Simulation summary

HSE06+SOC predicts that p-type carriers in Bi2TeS2 (space group R3m) has a highest power factor over relaxation time (with a coefficient of at least 100 microvolt per K, 600 K) of 25 ×10¹⁰ W/(m K² s).

HSE06 hybrid DFT gives a calcium-on-bismuth antisite in CaBi2O4 (space group C2/c) (crystallographic site 8f, atomic coordinates (0.08, 0.26, 0.99)) a transition level above valence band (+1/-1) of 0.96 eV and a transition level below conduction band (+1/-1) of 2.71 eV.